AuLaCa [P-62m, hexagonal] was studied in DFT (r2SCAN), where its (ρλ)_max (worst transport axis) equals 27.6 ×10⁻¹⁶ Ω m² and its transport spin polarization Pt equals -1 %.
Ba3AsCl3 [Pm-3m, cubic] was studied in PET-OMAD-S (machine-learned potential), where its cell volume per atom equals 37 Å^3/atom.
Within DFT (r2SCAN), IrRu2Zr3 [P4/mmm, tetragonal] is found to have an enthalpy of formation of -0.8 eV atom⁻¹.
PbBa3Cl8 [I4/mmm, tetragonal] was studied in r2SCAN + SOC, where its spin-orbit-induced spin splitting in the valence band equals 0.00 meV, its valence-band spin-splitting coefficient α equals 0.00 eV Å, its conduction band spin-splitting energy equals 0.00 meV and its CB spin-splitting coefficient α equals 0.00 eV Å.
Within DFT (r2SCAN), ZnPd7Ba2P3 [I-4m2, tetragonal] is found to have a Zn quadrupolar coupling constant CQ (absolute value) of 0.493 MHz and a highest nuclear quadrupole resonance frequency of zinc of 0.148 MHz.
Within DFT (r2SCAN), GaCo2La2C [Immm, orthorhombic] is found to have an average QTAIM charge of La of 1.43 e, an average QTAIM charge of Co of -0.46 e, an average QTAIM charge of Ga of -0.54 e and an average QTAIM charge of C of -1.38 e.
MnNb2S6 [C2/m] (at 600 K) was studied in r2SCAN+rVV10, where its median group velocity vg of the heat carriers in the direction of maximum thermal conductivity equals 2.8 km s⁻¹ and its median lifetime of heat-carrying phonons along the direction of highest thermal conductivity equals 7.2 ps.
Within DFT (r2SCAN), CuPd7P2 [I4/mmm, tetragonal] is found to have a theoretical bandgap of 0.0 eV.